Computed values

| compound | symmetry | method | remark | result |
|---|---|---|---|---|
| La₂TlSbO₇ | Imma, no. 74 | HSE | - | theoretical smallest direct band-gap energy E_g,dir 2.78 eV; theoretical band gap including spin-orbit coupling 2.77 eV; theoretical SOC-corrected minimum direct gap 2.77 eV |
| ScPt(111) on an InSe(0001) [P6₃/mmc] substrate | - | r²SCAN+rVV10 with HSE06 band edges | this method failed a lab check: a barrier's change between two metals on one substrate | electron barrier height 0.57 eV; hole barrier height 0.56 eV |
| Cs₅P₅Se₁₂ | P4̄, no. 81 | MS2 | - | formation energy -0.67 eV per atom |
| CuKF₃ | P4/mbm, no. 127 | r²SCAN | - | K RMS displacement per axis at 0 K 0.061 Å; Cu RMS displacement per axis at 0 K 0.041 Å; F RMS displacement per axis at 0 K 0.069 Å |
| Ga₃Cu₃Ti₂ | Pmmm, no. 47 | r²SCAN | - | Ti 3d partial density of states at the Fermi level per eV per Ti atom 1.49; Cu 3d partial density of states at the Fermi level per eV per Cu atom 0.20; Ga 4s partial density of states at the Fermi level per eV per Ga atom 0.024; Ga 4p partial density of states at the Fermi level per eV per Ga atom 0.25 |
| PtSe₂(0001) on a CaTe(100) substrate | - | r²SCAN+rVV10 with HSE06 band edges | this method failed a lab check: a barrier's change between two metals on one substrate | electron barrier height 1.83 eV; hole barrier height 0.192 eV |
| Y5Rh4Au | P4/mmm | r²SCAN | - | total DOS at the Fermi energy calculated with SOC 0.47 per eV per atom |
| Ba2Pd8As | Amm2 | r²SCAN | - | mean Ba Bader volume 23.7 Å3; mean Pd Bader volume 19.2 Å3; mean As Bader volume 17.9 Å3 |